Computed values

We ran r2SCAN+U+rVV10 on Mn2PdO6 (C2/m) and found that its total magnetic moment per atom is 0.00 μ_B/atom. We ran HSE06 on CuScS$_{2}$ (R-3m) and found that its total magnetic moment per atom is 0.00 μ_B/atom. When NaCePo2 (R-3m) is calculated with r2SCAN+rVV10, the total magnetic moment per atom is 0.00 μ_B/atom. When Ti$_{2}$FeAl$_{3}$ (P6$_{3}$/mmc) is calculated with r²SCAN, the total magnetic moment per atom is 0.00 μ_B/atom. We ran PBEsol on CrSO$_{4}$ (C2/c) and found that its total magnetic moment per atom is 0.67 μ_B/atom. We ran rev-vdW-DF2 on Ge$_{3}$Te$_{4}$ (R-3m) and found that its total magnetic moment per atom is 0.00 μ_B/atom. We ran r²SCAN on Pu$_{2}$Rh$_{3}$Al (R-3m) and found that its total magnetic moment per atom is 0.00 μ_B/atom. When monazite-type PuPO$_{4}$ is calculated with r²SCAN, the total magnetic moment per atom is 0.83 μ_B/atom. We ran r²SCAN on MgScVS4 (Imma) and found that its total magnetic moment per atom is 0.00 μ_B/atom. When Li$_{2}$MnGeO$_{4}$ (Pmn2$_{1}$) is calculated with r2SCAN+U, the total magnetic moment per atom is 0.00 μ_B/atom. When NaAl$_{3}$Si$_{3}$O$_{11}$ (Cc) is calculated with r²SCAN, the total magnetic moment per atom is 0.00 μ_B/atom. When Ba2ErNbO6 (Fm-3m, No. 225) is calculated with r2SCAN0 (remark: 4f moments left out), the total magnetic moment per atom is 0.00 μ_B/atom. We ran r2SCAN+rVV10 on RuVO5 (Pmm2) and found that its total magnetic moment per atom is 0.00 μ_B/atom. When Sr2AgOsO6 (P-1) is calculated with r²SCAN, the total magnetic moment per atom is 0.10 μ_B/atom. When TaV$_{2}$Pt (Ama2) is calculated with r²SCAN, the total magnetic moment per atom is 0.00 μ_B/atom. We ran r²SCAN on WRu$_{7}$ (P-6m2) and found that its total magnetic moment per atom is 0.00 μ_B/atom.